Calculated properties

| crystal | space group | case | functional | remark | result |
|---|---|---|---|---|---|
| cesium titanium trichloride (CsTiCl<sub>3</sub>) | No. 12 | - | r2SCAN+U+rVV10 | - | nearest neighbours (Ti–Cl) 2.54 Å; nearest neighbours (Cs–Cl) 3.60 Å |
| SrCaZnP2 | Cmc21 | La on Ca's site, in the growth that favours it most | r2SCAN with HSE06 band edges | - | formation energy with Fermi level at valence band top (charge +1) -0.30 eV; formation energy with Fermi level at valence band top (charge 0) 0.68 eV |
| double perovskite barium zinc tungstate | - | - | HSE06 | - | density-of-states mass of the electrons in HSE06 3.63 mₑ; complexity factor of the electrons in HSE06 3.3; electron mass in HSE06, in the lightest direction 1.63 mₑ; electron mass in HSE06, in the heaviest direction 1.63 mₑ; least vertical distance from the electrons' band to the next, near its edge, in HSE06 0.59 eV; assured complexity factor of the electrons in HSE06 3.3 |
| Ba2SmCu3O6 | P4/mmm | - | r²SCAN | 4f levels left out | energy above hull 0.0 meV/atom; density 6.62 g/cm³; net moment without 4f moments 0.00 μB per formula unit |
| Co<sub>2</sub>PdTa<sub>4</sub>Se<sub>12</sub> | No. 12 | neutral Pd monovacancy (VPd), Pd-rich | r2SCAN+rVV10 | - | unrelaxed formation energy 2.74 eV; change of net moment 0.0 μB |
| ordered ZnS<sub>0.8</sub>Te<sub>0.2</sub> | No. 156 | -2% [1-100] uniaxial strain | HSE06 | - | lowest optical phonon at the zone centre (negative if imaginary) 23.05 cm⁻¹ |
| Sr<sub>2</sub>Ca<sub>6</sub>Pd | No. 225 | - | r²SCAN | - | bulk modulus 18 GPa |
| PtCu<sub>3</sub>Zn | No. 12 | - | r²SCAN | - | formation energy -0.20 eV/atom |